When Ba3HfSn2O9 (Cmmm) is calculated with DFT-PBE, the unit cell volume is 438.9 Å³ and the number of formula units Z is 2.
We ran DFT-PBEsol on NiAs2 (C2/c) and found that its unit cell volume is 204.7 Å³, its number of atoms in the cell is 12 and its volume per atom is 17.06 Å³.
When Tl2CuCl2F2 (Cmce) is calculated with r2SCAN+rVV10, the unit cell volume is 591.4 Å³ and the number of formula units Z is 4.
We ran SevenNet-0 (machine-learned potential) on PdPt5AlIn (Immm) and found that its unit cell volume is 254.4 Å³ and its number of atoms in the cell is 16.